{"formula": "PaTe2Br2", "sg": "#12", "xc": "r2SCAN+rVV10", "cell volume V [Å³]": 651.6, "number of atoms in the cell": 20, "volume per atom [Å³]": 32.58}
{"formula": "Lu3ScSi4O14", "sg": "#3", "xc": "HSE06 hybrid DFT", "volume of the unit cell (22 atoms) [Å³]": 271.0, "volume per atom [Å³]": 12.32}